{"compound": "hexagonal HoMgIn", "space_group": "P-62m", "method": "r²SCAN", "remark": "4f moments left out", "total magnetic moment per formula unit [Bohr magnetons]": 0.00}
{"compound": "hexagonal Co3Rh", "space_group": "P6_3/mmc", "method": "r²SCAN", "magnetic moment [μB per formula unit]": 6.4}
{"compound": "beta-TiPt", "method": "r²SCAN", "total magnetic moment [μB/formula unit]": 0.00}
{"compound": "rhombohedral niobium oxytrifluoride (NbOF3)", "space_group": "R32", "method": "r2SCAN+rVV10", "magnetic moment [μB/formula unit]": 0.00}
{"compound": "tetragonal NdThOs3Si3", "space_group": "P4/nmm", "method": "PBEsol", "remark": "4f moments left out", "total magnetic moment per formula unit [Bohr magnetons]": 0.00}
{"compound": "tetragonal Ti5Sn2H8", "space_group": "P4/mmm", "method": "r²SCAN", "magnetic moment per formula unit [μB]": 0.00}
{"compound": "tetragonal LaCdSb2", "space_group": "P4/nmm", "method": "r²SCAN", "total magnetic moment per formula unit [μB]": 0.00}
{"compound": "cubic CoIn", "space_group": "Pm-3m", "method": "PBEsol+SOC", "magnetic moment [μB/formula unit]": 0.41}